According to DFT (r2SCAN), double perovskite Sr2AlTaO6 (Fm-3m, cubic) has a volume of the unit cell (40 atoms) of 473.5 Å³.
According to EAM (force field), cubic PtCuAl (F-43m, cubic) has a volume of the unit cell (Z = 4) of 187.4 Å³.